Calculated properties

WSnO₄ (space group Pnna), (010) plane strained biaxially by +1.2% by PBEsol -> calculated minimum direct energy gap 1.184 eV [experiment: unstrained WSnO4 (β, P213): optical gap 2.91 eV (powder, microcubes)]
Mo (molybdenum), (001) plane strained biaxially by -1.6% by r2SCAN -> room-temperature resistivity 5.1 μΩ-cm [experiment: unstrained Mo (bcc, Im-3m): resistivity 5 μΩ cm (298 K)]
TiN (titanium nitride) by PBEsol -> average DOS within approximately ±0.2 eV of the Fermi level 0.401 states/eV per atom, mean carrier speed at the Fermi energy 7.356 10⁵ m/s, polarization-averaged intraband plasma energy 7.912 eV, ρ × λ (directional average) 5.961 10⁻¹⁶ Ω m² [experiment: plasma energy 7 eV]
TiNb₂CN₂ (space group P6̄m2) by r2SCAN -> bulk modulus K 291 GPa